First-principles data

* Ca2MgPt2Al3 (Cm): r2SCAN meta-GGA formation energy relative to the convex hull 7 meV per atom, crystal binding energy relative to isolated atoms 4.36 eV atom⁻¹, density of states at the Fermi level 0.43 per eV per atom, unrenormalized Sommerfeld coefficient γ_0 8.08 mJ/(mol K²), density 5.81 g/cm3, formation enthalpy with spin-orbit coupling -0.854 eV atom⁻¹